Computed values

We ran r2SCAN+rVV10 on the AlGa3N4(010) [Cm] [wurtzite (11-20)]/AgCoO2(0001) [P63/mmc] interface and found that its work of separation (WoS) is 2.11 J m⁻², its d_min (film–substrate) is 2.10 Å and its interface dipole potential step ΔV is 0.26 eV.

We ran r2SCAN meta-GGA on Sr2Zn3Ga5 (P-4m2) and found that its ρλ along the worst axis is 28.2 ×10⁻¹⁶ Ω m².

When Pnma Ir2Si(001) on R-3m KHoS2(0001) is calculated with r2SCAN+rVV10, the d_min (film–substrate) is 3.29 Å and the interface dipole potential step ΔV is 3.07 eV.

We ran r2SCAN meta-GGA on V2Mo (P-3m1) and found that its V/N is 14.0 Å^3/atom.

We ran SCAN+rVV10 on Ti6C3S2 (C2/m) (remark: doubtful: it includes the strain energy of another functional's geometry) and found that its formation energy per atom is -1.23 eV atom⁻¹.

When Sc2Ni12P7 (P-6) is calculated with r2SCAN meta-GGA (remark: metallic, and in good metals electrons carry most of the heat), the ratio of bulk to shear moduli (K/G) is 2.62, the longitudinal sound velocity vL is 6.56 km/s, the transverse elastic wave velocity vt is 3.30 km/s, the Debye-averaged speed of sound is 3.70 km/s, the TD is 485 K and the minimal lattice thermal conductivity (k_min) is 1.4 W/mK.

We ran r2SCAN meta-GGA on Si(110) covered by Rh2Sb and found that its specific interfacial energy is -1.09 J m⁻².

We ran r2SCAN meta-GGA on Ca2Pd3Pt (R-3m) and found that its ρλ along the worst axis is 17.0 ×10⁻¹⁶ Ω m².

We ran r2SCAN+U on Na4CoTeO6 (P2/c) and found that its hole effective mass mh* at 11° to the [101] axis is 8.5 m₀, its hole effective mass mh* at 9° to the [10−1] axis is 27 m₀ and its hole effective mass along [010] is 28 m₀.

When In4Sb3P (Pmm2) is calculated with r2SCAN+rVV10, the ratio of bulk to shear moduli (K/G) is 2.06, the longitudinal sound velocity vL is 3.88 km/s, the transverse elastic wave velocity vt is 2.10 km/s, the Debye-averaged speed of sound is 2.35 km/s, the TD is 220 K and the minimal lattice thermal conductivity (k_min) is 0.44 W/mK.

When CePu2Br6 (C2/m) is calculated with HSE06 hybrid DFT, the calculated band gap in one spin channel is 4.87 eV.

When C17H20N2O (P1) is calculated with r2SCAN+rVV10 shifted to the HSE06 gap, the zero-frequency electronic refractive index is 1.75, the high-frequency dielectric constant is 3.06, the real refractive index (589 nm) is 1.79, the long-wavelength Δn is 0.196, the double refraction for 589 nm light is 0.228 and the Abbe's number is 23.